{"compound": "stannite Cu₂HgS₄Sn", "system": "F_S, in the growth that favours it most", "method": "r2SCAN with HSE06 band edges", "remark": "further charges may be stable", "formation energy with Fermi level at valence band top (charge +1) [eV]": 0.64, "formation energy with Fermi level at valence band top (charge -1) [eV]": 2.00}
{"compound": "AlBa₃F₉", "space_group": "Pnma, #62", "system": "V_F, site 4c at 0.36 0.25 0.65, in the growth that favours it most", "method": "r2SCAN with HSE06 band edges", "formation energy with Fermi level at valence band top (charge +1) [eV]": -5.45, "formation energy with Fermi level at valence band top (charge 0) [eV]": 1.23, "formation energy with Fermi level at valence band top (charge -1) [eV]": 9.22}
{"compound": "Cu₂Ga₂S₃Te", "space_group": "C2, #5", "system": "V_Cu, in the growth that favours it most", "method": "r2SCAN with HSE06 band edges", "formation energy with Fermi level at valence band top (charge 0) [eV]": 0.76, "formation energy with Fermi level at valence band top (charge -1) [eV]": 0.81}
{"compound": "BeHg₂Te₃", "space_group": "Cmc2₁, #36", "system": "I_Te, site 8b at 0.15 0.19 0.39, in the growth that favours it most", "method": "r2SCAN+rVV10 with HSE06 band edges", "formation energy with Fermi level at valence band top (charge +1) [eV]": 0.22, "formation energy with Fermi level at valence band top (charge 0) [eV]": 1.44, "formation energy with Fermi level at valence band top (charge -1) [eV]": 2.70}
{"compound": "InO", "space_group": "I4/mmm", "system": "O vacancy, in the growth that favours it most", "method": "r2SCAN with HSE06 band edges", "remark": "further charges may be stable", "formation energy with Fermi level at valence band top (charge +2) [eV]": -1.41, "formation energy with Fermi level at valence band top (charge +1) [eV]": -0.04, "formation energy with Fermi level at valence band top (charge 0) [eV]": 1.31}
{"compound": "HfO₉Si₃Sr", "space_group": "P-6c2, #188", "system": "F_O, site 12l at 0.09 0.39 0.12, in the growth that favours it most", "method": "r2SCAN with HSE06 band edges", "formation energy with Fermi level at valence band top (charge +1) [eV]": -2.86, "formation energy with Fermi level at valence band top (charge -1) [eV]": 7.44}
{"compound": "As₂Se₃ (diarsenic triselenide)", "space_group": "C2/m, #12", "system": "Se_As, site 4i at 0.12 0 0.43, in the growth that favours it most", "method": "r2SCAN+rVV10 with HSE06 band edges", "formation energy with Fermi level at valence band top (charge +1) [eV]": 0.36, "formation energy with Fermi level at valence band top (charge 0) [eV]": 0.76, "formation energy with Fermi level at valence band top (charge -1) [eV]": 1.45}
{"compound": "Zn₃(AsO₄)₂ (trizinc diarsenate)", "space_group": "P2₁/c, #14", "system": "F_O, site 4e at 0.28 0.64 0.47, in the growth that favours it most", "method": "r2SCAN with HSE06 band edges", "formation energy with Fermi level at valence band top (charge +1) [eV]": -1.60, "formation energy with Fermi level at valence band top (charge -1) [eV]": 4.98}
{"compound": "sulvanite-type copper vanadium selenide", "system": "Vac_V, in the growth that favours it most", "method": "r2SCAN with HSE06 band edges", "remark": "further charges may be stable", "formation energy with Fermi level at valence band top (charge -1) [eV]": 2.48, "formation energy with Fermi level at valence band top (charge -2) [eV]": 3.73, "formation energy with Fermi level at valence band top (charge -3) [eV]": 5.49, "formation energy with Fermi level at valence band top (charge -4) [eV]": 7.84, "formation energy with Fermi level at valence band top (charge -5) [eV]": 9.88}
{"compound": "NaO₄RhZr", "space_group": "Imma, #74", "system": "V_O, site 8h at 0 0.05 0.25, in the growth that favours it most", "method": "r2SCAN with HSE06 band edges", "remark": "further charges may be stable", "formation energy with Fermi level at valence band top (charge +1) [eV]": 2.15, "formation energy with Fermi level at valence band top (charge 0) [eV]": 2.02, "formation energy with Fermi level at valence band top (charge -1) [eV]": 3.84, "formation energy with Fermi level at valence band top (charge -2) [eV]": 6.27}
{"compound": "N₁₀Si₇Sr", "space_group": "Pc, #7", "system": "V_Si, site 2a at 0.84 0.4 0.59, in the growth that favours it most", "method": "r2SCAN with HSE06 band edges", "formation energy with Fermi level at valence band top (charge +1) [eV]": 7.16, "formation energy with Fermi level at valence band top (charge -3) [eV]": 13.84, "formation energy with Fermi level at valence band top (charge -4) [eV]": 17.16}
{"compound": "CsNaTiO3", "space_group": "Cmcm", "system": "Al on Ti's site, in the growth that favours it most", "method": "r2SCAN with HSE06 band edges", "formation energy with Fermi level at valence band top (charge +1) [eV]": 0.97, "formation energy with Fermi level at valence band top (charge 0) [eV]": 1.73, "formation energy with Fermi level at valence band top (charge -1) [eV]": 3.38}
{"compound": "tetragonal double perovskite GaO₆SbSr₂", "system": "F_O, site 4e at 0 0 0.25, in the growth that favours it most", "method": "r2SCAN with HSE06 band edges", "formation energy with Fermi level at valence band top (charge +1) [eV]": -1.71, "formation energy with Fermi level at valence band top (charge 0) [eV]": 1.51}
{"compound": "InLaO₄Sr", "space_group": "Pca2₁, #29", "system": "N_O, site 4a at 0.03 0.95 0.69, in the growth that favours it most", "method": "r2SCAN with HSE06 band edges", "remark": "further charges may be stable", "formation energy with Fermi level at valence band top (charge +3) [eV]": 0.08, "formation energy with Fermi level at valence band top (charge +1) [eV]": 2.02, "formation energy with Fermi level at valence band top (charge 0) [eV]": 2.91, "formation energy with Fermi level at valence band top (charge -1) [eV]": 4.71}
{"compound": "BBaO₄Sb", "space_group": "Pnma, #62", "system": "Sn_Sb, in the growth that favours it most", "method": "r2SCAN with HSE06 band edges", "remark": "further charges may be stable", "formation energy with Fermi level at valence band top (charge 0) [eV]": 1.80, "formation energy with Fermi level at valence band top (charge -1) [eV]": 3.40}
{"compound": "Ag₂CdO₄", "space_group": "I4₁/a, #88", "system": "C_O, in equilibrium with the phases into which the crystal would decompose", "method": "r2SCAN with HSE06 band edges", "formation energy with Fermi level at valence band top (charge +2) [eV]": 7.16, "formation energy with Fermi level at valence band top (charge +1) [eV]": 6.35, "formation energy with Fermi level at valence band top (charge 0) [eV]": 8.08, "formation energy with Fermi level at valence band top (charge -1) [eV]": 10.00, "formation energy with Fermi level at valence band top (charge -2) [eV]": 12.71}
{"compound": "CaGa₂S₄ (calcium gallium sulfide)", "space_group": "Fddd, #70", "system": "Gaᵢ, in the growth that favours it most", "method": "r2SCAN with HSE06 band edges", "formation energy with Fermi level at valence band top (charge +3) [eV]": -1.98, "formation energy with Fermi level at valence band top (charge +2) [eV]": -1.00, "formation energy with Fermi level at valence band top (charge +1) [eV]": -0.40, "formation energy with Fermi level at valence band top (charge 0) [eV]": 2.86, "formation energy with Fermi level at valence band top (charge -1) [eV]": 5.51}
{"compound": "Pd₃P₂S₈ (palladium thiophosphate)", "space_group": "P-3m1, #164", "system": "Br_S, site 2d at 1/3 2/3 0.6, in the growth that favours it most", "method": "r2SCAN+rVV10 with HSE06 band edges", "remark": "further charges may be stable", "formation energy with Fermi level at valence band top (charge +1) [eV]": -0.03, "formation energy with Fermi level at valence band top (charge 0) [eV]": 1.88, "formation energy with Fermi level at valence band top (charge -1) [eV]": 3.73}
{"compound": "AlH₆K₂Li", "space_group": "R-3m, #166", "system": "V_Li, in equilibrium with the phases into which the crystal would decompose", "method": "r2SCAN with HSE06 band edges", "remark": "further charges may be stable", "formation energy with Fermi level at valence band top (charge +1) [eV]": 0.01, "formation energy with Fermi level at valence band top (charge -1) [eV]": 3.20}
{"compound": "BiSe₂ (bismuth diselenide)", "space_group": "C2/m, #12", "system": "As_Se, site 4i at 0.39 0 0.93, in the growth that favours it most", "method": "r2SCAN+rVV10 with HSE06 band edges", "formation energy with Fermi level at valence band top (charge +3) [eV]": 0.10, "formation energy with Fermi level at valence band top (charge +2) [eV]": 1.02, "formation energy with Fermi level at valence band top (charge +1) [eV]": 1.20, "formation energy with Fermi level at valence band top (charge -1) [eV]": 1.65}
{"compound": "baddeleyite-type titanium(IV) oxide", "system": "Al_Ti, in the growth that favours it most", "method": "r2SCAN with HSE06 band edges", "formation energy with Fermi level at valence band top (charge +1) [eV]": 1.79, "formation energy with Fermi level at valence band top (charge 0) [eV]": 2.26, "formation energy with Fermi level at valence band top (charge -1) [eV]": 2.79}
{"compound": "AlIn₃N₄", "space_group": "Cm, #8", "system": "Hᵢ, in the growth that favours it most", "method": "r2SCAN with HSE06 band edges", "formation energy with Fermi level at valence band top (charge +1) [eV]": -0.22, "formation energy with Fermi level at valence band top (charge 0) [eV]": 1.18}
{"compound": "CdMg₂Te₅Zn₂", "space_group": "I-4m2, #119", "system": "Li_Cd, in the growth that favours it most", "method": "r2SCAN+rVV10 with HSE06 band edges", "remark": "further charges may be stable", "formation energy with Fermi level at valence band top (charge +1) [eV]": 1.38, "formation energy with Fermi level at valence band top (charge 0) [eV]": 0.99, "formation energy with Fermi level at valence band top (charge -1) [eV]": 1.21}
{"compound": "YIn3S6", "space_group": "P21/m", "system": "N on S's site, site 2e at 0.96 0.25 0.1, in the growth that favours it most", "method": "r2SCAN with HSE06 band edges", "formation energy with Fermi level at valence band top (charge +3) [eV]": 0.97, "formation energy with Fermi level at valence band top (charge +2) [eV]": 1.12, "formation energy with Fermi level at valence band top (charge +1) [eV]": 1.73, "formation energy with Fermi level at valence band top (charge 0) [eV]": 3.65, "formation energy with Fermi level at valence band top (charge -1) [eV]": 3.75}